Compound, Space group, Case, Functional, Remark, Magnetization M [Bohr magnetons per atom]
F₆Ge₂Mn, C2/c, -, r2SCAN+U+rVV10, -, 0.00
MnFeNi4Ga2, P4/mmm, "+3% uniaxial strain along [001], other dimensions held", AM05, -, 0.97
monoclinic calcium pyroniobate, -, -, r2SCAN, -, 0.00
RuSiP3O11, R-3c, -, r2SCAN, -, 0.00
C₃Li₄, C2/m, -, r2SCAN, -, 0.00
Ca₂MnO₇P, Cm, -, r2SCAN+U, -, 0.00
BaCuSiSr, Amm2, -, r2SCAN, -, 0.00
La3CoAlS7, P63, spins ferromagnetic, MVS, -, 0.25
AgPuCl4, C2/m, -, r2SCAN+rVV10, -, 0.00
Cs2ThPu3O12, R-3, -, r2SCAN+U, -, 0.33
TiFeP, Pnma, -, r2SCAN, -, 0.00
FePd₁₄W, P4/mmm, -, r2SCAN, -, 0.28
Br₈CuMn₃, C2/m, -, r2SCAN+U+rVV10, -, 0.00
Nb₅Sb₄, I4/m, -, r2SCAN, -, 0.00
N-phase sodium niobate, -, -, r2SCAN, -, 0.00
NaTaTe2, P31m, -, r2SCAN+rVV10, -, 0.00
NdAl₃(BO₃)₄ (neodymium aluminum borate), R32, -, r2SCAN, 4f moments left out, 0.00
Se₄Te₂VW₂, P3m1, -, HSE06, -, 0.11
Au₂InLaO₄, P1̄, -, r2SCAN, -, 0.00
FeO₆PuSr, P3̄1c, -, r2SCAN+U, -, 0.67
CoFe₂Pt₉, P4/mmm, -, r2SCAN, -, 0.00
Cl₈Co₂LaRb, R3̄, -, r2SCAN+U+rVV10, -, 0.00
ScCo4In, F-43m, -, revTPSS, -, 0.75
Cs₂CuO₄Pd, Amm2, -, r2SCAN, -, 0.00